Calculated properties

- ordered In0.5Ga0.5As0.5Sb0.5 (space group R3m, no. 160): PET-OMat-S (machine-learned potential) volume of the unit cell (hexagonal axes, 12 atoms) 362.2 Å³, volume per atom 30.19 Å³
- Hf4O (space group Pm-3m, no. 221): r2SCAN unit cell volume (Z = 1) 90.75 Å³
- ZrSiC2 (space group Pmc21, no. 26): PBE conventional cell volume 104.1 Å³, number of atoms in the cell 8
- Cr3CoSb4 (space group P63/mmc, no. 194): PBE volume of the unit cell (16 atoms) 311.7 Å³, volume per atom 19.48 Å³
- Nb3Ag (space group Pm-3m, no. 221): r2SCAN cell volume V 70.99 Å³, number of formula units Z 1
- SnZnS2 (space group R-3m, no. 166): HSE06 unit cell volume (hexagonal axes) 244.0 Å³, number of atoms in the cell 12
- In5AlP4Sb2 (space group P3m1): r2SCAN+SOC cell volume V (12 atoms) 332.6 Å³
- Na2CeO3 (space group C2/m, no. 12): r2SCAN unit cell volume 341.5 Å³, number of formula units Z 4
- PtAs2 (space group C2/c, no. 15): MACE-MPA-0 (machine-learned potential) volume of the unit cell 246.7 Å³, number of formula units Z 4, volume per atom 20.56 Å³
- InGa3P4 (space group Amm2, no. 38): r2SCAN+D3(BJ)-ATM volume of the unit cell 360.2 Å³, number of formula units Z 2
- ordered Hf0.5Zr0.5VSn (space group Cmcm, no. 63): SevenNet-0 (machine-learned potential) (remark: doubtful: it relaxed to a cell whose proportions differ from the given one's by over 8%) unit cell volume (24 atoms) 491.4 Å³
- Ce2Ni5B4 (space group C2/m): r2SCAN unit cell volume (22 atoms) 268.4 Å³
- Mg5La2Y (space group I4/mmm): PET-MAD-S 1.6 (machine-learned potential) volume of the conventional unit cell 448.4 Å³, number of formula units Z 2, volume per atom 28.02 Å³
- Ba2C2Cl (space group C2/c, no. 15): PBEsol unit-cell volume 509.3 Å³, number of atoms in the cell 20
- SnIrTeSe6 (space group P-31c, no. 163): r2SCAN+rVV10 unit cell volume 437.6 Å³, number of atoms in the cell 18, volume per atom 24.31 Å³
- NaTa3Ir3CuSn2Sb2 (space group R3m, no. 160): r2SCAN unit-cell volume (hexagonal axes, Z = 3) 720.4 Å³
- CdFeF4 (space group P4/mmm, no. 123): LDA conventional cell volume 67.43 Å³, number of atoms in the cell 6
- GdAu2Mg (space group Fm-3m, no. 225): r2SCAN cell volume 335.4 Å³, number of atoms in the cell 16, volume per atom 20.96 Å³
- MnAs2O6 (space group P-31m): r2SCAN unit cell volume (Z = 1) 94.09 Å³, volume per atom 10.45 Å³
- Rh5InGa4 (space group P4/mmm, no. 123): r2SCAN volume of the unit cell 141.3 Å³, number of formula units Z 1
- BaPt2Zn3In6 (space group P6/mmm): r2SCAN unit cell volume (12 atoms) 268.4 Å³
- Hf3AlN (space group Cmcm, no. 63): PET-OMat-S (machine-learned potential) unit cell volume (Z = 4) 335.9 Å³
- Sc4Ir8Al3Si (space group Pm-3m, no. 221): r2SCAN volume of the conventional unit cell 237.0 Å³, number of atoms in the cell 16, volume per atom 14.81 Å³
- CoRh3P4S4 (space group R3): HSE06 volume of the unit cell (hexagonal axes) 518.4 Å³, number of atoms in the cell 36
- Hf2IrPdSi2 (space group Pmn21, no. 31): PBEsol cell volume (12 atoms) 187.3 Å³, volume per atom 15.60 Å³
- xenotime YPO4 (space group I41/amd, no. 141): LDA conventional cell volume (Z = 4) 276.1 Å³
- Ba2HfPbO6 (space group P4/mmm): PBEsol unit-cell volume (Z = 1) 149.5 Å³
- WTiS2Se2 (space group P-6m2): LDA volume of the unit cell (6 atoms) 110.7 Å³
- SiO2 (space group I41/amd): PBEsol+U unit cell volume (12 atoms) 103.6 Å³, volume per atom 8.632 Å³
- RhSnF7 (space group Imma, no. 74): r2SCAN volume of the conventional unit cell 540.4 Å³, number of formula units Z 4
- CsInCl3 (space group R-3, no. 148): SevenNet-l3i5 (machine-learned potential) unit-cell volume (hexagonal axes) 1045 Å³, number of atoms in the cell 30, volume per atom 34.83 Å³
- Hf3TaTi4 (space group P4/mmm, no. 123): MACE-MPA-0 (machine-learned potential) cell volume 155.9 Å³, number of formula units Z 1